Simulation summary

Q: What does r2SCAN meta-GGA give for the (031) surface of Y3Mg2RhIr2In (Amm2) (ending in half a plane of Mg over MgIn and, on the other side, ending in half a plane of Mg over 2 Y)?
A: The mean surface energy is 1.27 J/m² and the mean tensile surface stress averaged over directions is 1.9 N/m.

Q: What does DFT (PBEsol) give for the (001) surface of Br4Cs5H (I4/mmm) (17.6 Å thick)?
A: The surface ionization energy is 3.83 eV.

Task: estimate the r2SCAN meta-GGA result for Be12Ta (I4/mmm).
Answer: electrons outside the atoms per formula unit 11.79

Task: estimate the r2SCAN meta-GGA result for HfN4Zr2 (Pnma).
Answer: energy of formation -1.67 eV/atom

Task: estimate the r2SCAN + SOC result for CrGa2IrRh4 (P4/mmm).
Answer: orbital moments (spins along c, Rh) 0.008 μB and orbital moments (spins along a, Rh) 0.008 μB

Task: estimate the r2SCAN meta-GGA result for Ag5Sb (P-62m).
Answer: shear modulus 21.2 GPa, Young's modulus 59.0 GPa, Poisson ratio 0.39, density 9.82 g/cm³, hydrostatic bulk modulus 90.0 GPa and universal anisotropy index 1.0

Task: estimate the r2SCAN meta-GGA result for As2GeS3Sc6 (C2/m).
Answer: plasma frequency 4.19 eV, rms Fermi velocity 6.72 ×10⁵ m/s, resistivity times mean free path 19.5 ×10⁻¹⁶ Ω m², lowest plasma frequency 4.12 eV, highest plasma frequency 4.25 eV and resistivity times mean free path along best axis 18.8 ×10⁻¹⁶ Ω m²

Task: estimate the r2SCAN meta-GGA result for La2MgSi2 (P4/mbm).
Answer: plasma frequency 2.37 eV, rms Fermi velocity 3.85 ×10⁵ m/s, resistivity times mean free path 35.4 ×10⁻¹⁶ Ω m², lowest plasma frequency 2.29 eV, highest plasma frequency 2.51 eV and resistivity times mean free path along best axis 31.4 ×10⁻¹⁶ Ω m²